First-principles data

Compound & Space group & Case & Method & E_form [eV/atom] \\
\hline
Rb4GeSiO6 & Cm & - & r²SCAN & -2.18 \\
Ba2La2Cu2Se3S3 & Pm & 1 + 1 superlattice & PBEsol & -1.66 \\